DFT results

r2SCAN+rVV10 with HSE06 band edges gives a monoclinic GdNbO$_4$ (010)/rhombohedral Bi$_2$Te$_2$S (0001) junction (remark: 4f levels left out) a valence band offset of GdNbO$_4$ with respect to Bi$_2$Te$_2$S of -2.77 eV and a conduction band offset of GdNbO$_4$ with respect to Bi$_2$Te$_2$S of 2.18 eV. r2SCAN+rVV10 with HSE06 band edges gives a cubic GaSb (100)/hexagonal YInO$_3$ (10$\bar{1}$0) junction a valence band offset of GaSb with respect to YInO$_3$ of 3.35 eV and a conduction band offset of GaSb with respect to YInO$_3$ of 0.393 eV.